First-principles data

compound & space group & case & lab value & theory & remark & result \\
\hline
Mg6Sb3As & Cm & - & - & PBEsol & - & volume per atom 24.6 Å³/atom \\
MgZnGe$_{2}$O$_{6}$ & R3, No. 146 & - & - & SevenNet-l3i5 (machine-learned potential) & - & lowest zone-centre optic mode frequency (negative when imaginary) 122.5 1/cm \\
MnPd$_{2}$O$_{4}$ & I4$_{1}$/amd, No. 141 & - & - & r²SCAN+U & - & D$_{calc}$ 6.52 g/cm3; formation energy ΔE$_{cp}$ relative to the most competing phases 226 meV/atom \\
germanium(II) chloride & C2/c, No. 15 & - & - & rev-vdW-DF2 & - & magnetic moment per atom 0.00 Bohr magnetons per atom \\
K$_{2}$HgS & Fm-3m, No. 225 & - & - & r²SCAN & - & volume per atom 29.2 Å³/atom \\
hexagonal elpasolite Cs2NaAlF6 & R-3m & - & - & r²SCAN+rVV10 & - & magnetic moment per atom 0.00 Bohr magnetons per atom \\
RbNb2O4 & Cmm2 & - & - & r²SCAN & - & largest atom-resolved magnetic moment 0.13 μ_B; magnetization 0.05 T; magnitude of the spin polarization at the Fermi level 67 %; energy change from FM to the most stable non-FM ordering 12 meV per magnetic atom \\
Mg$_{2}$FeBr$_{6}$ & Fm-3m, No. 225 & - & - & SevenNet-0 (machine-learned potential) & - & lowest zone-centre optic mode frequency (negative when imaginary) -145.1 1/cm \\
Zn2Ni3GaO8 & C2/m & - & - & r²SCAN & - & magnetic moment per atom 0.21 Bohr magnetons per atom \\
Al$_{3}$NAs$_{2}$ & I-4m2, No. 119 & - & - & PBEsol & without LO-TO splitting & highest-frequency Γ mode without LO–TO splitting 486 1/cm \\
NpAlB$_{4}$ & Pbam, No. 55 & - & - & r²SCAN & - & D$_{calc}$ 8.26 g/cm3; formation energy ΔE$_{cp}$ relative to the most competing phases 27 meV/atom; cohesive energy per atom 5.92 eV per atom; density of states at the Fermi energy 0.22 per eV per atom \\
GdCuAl$_{3}$ & I4mm, No. 107 & - & - & r²SCAN & - & largest atom-resolved magnetic moment 7.13 μ_B; magnetization 0.00 T; magnitude of the spin polarization at the Fermi level 0.0 %; energy change from FM to the most stable non-FM ordering -1 meV per magnetic atom \\
AcBr3 & P63/m & - & - & r²SCAN+rVV10 & - & theoretical energy gap 4.54 eV \\
LiBF4 & Pnma & - & - & r²SCAN & - & optical dielectric constant 1.81; lowest optic-mode frequency ω$_{opt}$,min -102 1/cm; highest zone-centre phonon wavenumber with the longitudinal-optical (LO) correction 1191 1/cm \\
SCl2 & P212121 & - & - & r²SCAN+D4 & - & D$_{calc}$ 2.19 g/cm3; formation energy ΔE$_{cp}$ relative to the most competing phases 60 meV/atom \\
fergusonite lutetium tantalate & C2/c, No. 15 & - & - & an optimally tuned hybrid (PBE-based, with a spin-orbit correction) & - & theoretical energy difference ΔE$_{g}$ between the smallest direct and fundamental band gaps using the optimally tuned (OT) hybrid 0.14 eV \\
indium(I) iodide & Cmcm, No. 63 & - & density 5.32 g/cm³ (orthorhombic, 298 K), cohesive energy 2.35 eV per atom & r²SCAN & - & D$_{calc}$ 5.31 g/cm3; formation energy ΔE$_{cp}$ relative to the most competing phases -42 meV/atom; cohesive energy per atom 2.37 eV per atom \\
Cs$_{2}$NiO$_{3}$ & P-1, No. 2 & - & - & r²SCAN+U & - & formation energy from the elements -1.16 eV per atom \\
magnesium-doped GaSe with a dopant concentration of 10^18.6 cm⁻³, annealed at 575 °C after growth at 900 °C, an anion share of 1 and a hydrogen partial pressure of 10^−2 bar & - & - & - & VASP (PBEsol with hybrid band edges) & - & log₁₀(p/cm⁻³) 15.22; acceptor ionisation energy 0.225 eV; log10 of the solubility limit in cm⁻³ 17.27 \\
ThCoSi & Immm, No. 71 & - & - & PBE & - & D$_{calc}$ 9.16 g/cm3; formation energy ΔE$_{cp}$ relative to the most competing phases 77 meV/atom; cohesive energy per atom 5.92 eV per atom; density of states at the Fermi energy 0.94 per eV per atom \\
NdTaO4 & P2/c & - & - & HSE06 & 4f levels left out & theoretical energy gap 5.59 eV \\
ordered NbSe$_{1.5}$Te$_{0.5}$ & P3m1, No. 156 & neutral antisite tellurium on the selenium sublattice (site 1 of 3), +1% biaxial (0001) strain, 24-atom supercell, elemental reference states & - & PBE+D3(BJ) & - & formation energy E$_{f}$ 0.48 eV \\
Mg2Pd5CdPb2 & R3m & - & - & a learned potential, Reuss's bound at 300 K, on a structure that the potential relaxed and DFT didn't & - & Reuss-averaged bulk modulus B$_{R}$ at 300 K (ML potential) 110.2 GPa \\
Sr3N2Te & P21/m & - & - & r²SCAN & - & volume per atom 25.3 Å³/atom \\
lithium metaarsenate & R-3c, No. 167 & - & - & PBEsol & - & lowest zone-centre optic mode frequency (negative when imaginary) -28.13 1/cm; mean electronic dielectric constant ε$_{∞}$ 3.886; polarization-averaged long-wavelength refractive index 1.971; double refraction (n$_{e}$ − n$_{o}$) -0.144 \\
ordered CsBr$_{0.5}$Cl$_{0.5}$ & P4/mmm, No. 123 & - & - & r²SCAN+rVV10 & - & formation energy from the elements -2.20 eV per atom \\
metaarsenous acid & Pca2$_{1}$, No. 29 & - & - & HSE06 & - & theoretical E$_{g}$ (direct) 5.04 eV \\
ThPt3B & P4mm & - & - & r²SCAN & - & formation energy from the elements -1.00 eV per atom \\
TiTa$_{2}$W & Fm-3m, No. 225 & - & - & r²SCAN+rVV10 & - & formation energy from the elements -0.01 eV per atom \\
Ag on Pd(100) at +2% strain, at 285 K and 0.5 ML/s & - & - & - & VASP (PBE) & - & total barrier for downward step crossing 0.491 eV; log₁₀(N$_{isl}$/cm⁻²) 13.00; fraction of the seed layer still exposed at 1 ML 18.3 %; atoms exchanged into the seed 0.0 % \\
BaMg$_{2}$Cd$_{2}$ & P4/nmm, No. 129 & - & - & r²SCAN, for the best-conducting or the mean polarisation & - & lowest plasmon energy ħω_p (highest-conductivity or averaged polarization) 8.68 eV \\
FeBO3 & Pnma & - & FeBO3 (trigonal, R-3c): density 4.28 g/cm³ (298 K, X-ray density) & r²SCAN+U & - & D$_{calc}$ 4.10 g/cm3; formation energy ΔE$_{cp}$ relative to the most competing phases 38 meV/atom \\